rVV10 run on ruthenium diselenide (C2/m, monoclinic) finished: cell volume V = 251.7 Å³, number of formula units Z = 4
r²SCAN run on Al2Co (I4/mmm, tetragonal) finished: unit cell volume (Z = 2) = 74.98 Å³
PET-MAD-S 1.6+D3(BJ) (machine-learned potential) run on AsBiSe2Te (R3m, rhombohedral) finished: conventional cell volume (hexagonal axes) = 412.2 Å³, number of formula units Z = 3
PBEsol+D3 run on Cu2HgS2Se2Si (Fmm2, orthorhombic) finished: unit cell volume (Z = 4) = 649.7 Å³, volume per atom = 20.30 Å³
HSE06+D3 run on antimony selenide (P-3m1, trigonal) finished: unit cell volume = 130.2 Å³, number of formula units Z = 1, volume per atom = 26.03 Å³
GGA-PBE run on AsBiNa6 (P4/mmm, tetragonal) finished: unit cell volume = 206.4 Å³, number of formula units Z = 1
r²SCAN+rVV10 run on LaAuS (P63/mmc) finished: unit cell volume (6 atoms) = 136.4 Å³
r²SCAN run on In2S3SeZn (P21/m, monoclinic) finished: unit-cell volume = 343.7 Å³, number of formula units Z = 2
PET-OMAD-S (machine-learned potential) run on CGeSi2 (P3m1, trigonal) finished: conventional cell volume (Z = 1) = 62.35 Å³
PET-OMAD-S (machine-learned potential) run on Ge6TaTi2 (C222, orthorhombic) finished: unit cell volume = 280.5 Å³, number of formula units Z = 2, volume per atom = 15.58 Å³
r²SCAN run on Br4Fr3K (Cmmm, orthorhombic) finished: conventional cell volume (16 atoms) = 768.6 Å³
PBE+D3(BJ) run on wurtzite indium arsenide finished: cell volume = 114.3 Å³, number of formula units Z = 2
r²SCAN run on Y2PdSi3 (Imm2) finished: volume of the unit cell (12 atoms) = 232.8 Å³, volume per atom = 19.40 Å³
r²SCAN run on Mg8ZnN6 (C2/m) finished: unit cell volume (Z = 2) = 344.1 Å³
MACE-MPA-0 (machine-learned potential) run on Al2N4SnZn (I-4, tetragonal) finished: unit cell volume (16 atoms) = 195.1 Å³
rev-vdW-DF2 run on GeS2Sn (Pmn21, orthorhombic) finished: unit-cell volume (8 atoms) = 181.4 Å³